Computed values

Compound  Theory  log₁₀ of the hole density in cm⁻³  Base-10 logarithm of the equilibrium solubility in cm⁻³  Supersaturation expressed as a chemical potential difference [eV]
SnS containing 10^18.8 Na atoms/cm³, grown at 300 °C and anion richness 0.7 (0 = anion-poor, 1 = anion-rich)  VASP (PBEsol with hybrid band edges)  18.80  19.54  -0.179